Q: What does r2SCAN give for Zn<sub>4</sub>Ta<sub>2</sub>N (No. 98)?
A: The net magnetization is 0.00 μB per atom.

Task: estimate the r2SCAN result for Ba2LaF8 (Immm).
Answer: unscreened intraband plasma energy 0.30 eV, lowest bare plasma energy over all polarisations 0.19 eV, energy of the lowest plasmon mode 0.84 eV, transparency window width above the plasmon energy 0.00 eV, absorptance averaged over the solar spectrum in the opaque limit 91 % and visible light transmittance of a 10 nm film 97 %

Task: estimate the r2SCAN result for Hf2FeGa (P4/mmm).
Answer: G 57.0 GPa, Young's modulus (Y) 150 GPa, transverse contraction ratio 0.31, crystal density 11.7 g/cm3, bulk modulus 134 GPa and A^U 0.05

Q: What does r2SCAN give for Ru<sub>4</sub>NiP<sub>3</sub> (No. 186)?
A: The maximum ρλ over the transport axes is 22.8 ×10⁻¹⁶ Ω m².

Task: estimate the r²SCAN+rVV10 shifted to the HSE06 gap result for ZnCaBaSb<sub>2</sub> (No. 36).
Answer: index of refraction along a at a wavelength of 589 nm 4.48, b-axis refractive index at 589 nm 4.38 and refractive index for 589 nm light polarised parallel to the c-axis 4.08

Q: What does r2SCAN give for Cu<sub>2</sub>Ir (No. 164)?
A: The crystal density is 13.99 g/cm3, the energy relative to the most stable decomposition products is 54 meV per atom, the crystal binding energy relative to isolated atoms is 4.90 eV per atom and the DOS(E<sub>F</sub>) is 0.65 per eV per atom.

Q: What does r2SCAN give for ZnCu<sub>2</sub>Zr (No. 225)?
A: The net magnetization is 0.00 μB per atom.

Task: estimate the HSE06 result for ZrSc<sub>2</sub>MgO<sub>6</sub> (No. 146).
Answer: electron effective mass m* 1.84 mₑ

Task: estimate the r²SCAN + SOC result for Sn<sub>3</sub>Pb<sub>2</sub>S<sub>8</sub> (No. 12).
Answer: spin splitting of the valence band 0.00 meV, VB spin-splitting coefficient α 0.00 eV Å, magnitude of the conduction-band spin splitting 0.00 meV and conduction-band spin-splitting constant α 0.00 eV Å

Task: estimate the r2SCAN result for Au<sub>2</sub>ThRb<sub>2</sub>Se<sub>4</sub> (No. 12).
Answer: average distance from the Se site to the atoms in its nearest-neighbour shell 2.576 Å

Task: estimate the r²SCAN with HSE06 band edges result for V<sub>O</sub> in LiNbO3-type zinc metagermanate (at the defect's most favorable μ limit) (remark: further charges may be stable).
Answer: defect formation energy E^f for a mid-gap Fermi level 0.13 eV

Task: estimate the r²SCAN+rVV10 with HSE06 band edges result for F on S's site in HfS2 (P63/mmc).
Answer: (+1/0) CTL above the VBM 1.85 eV and (+1/0) CTL below the CBM 0.03 eV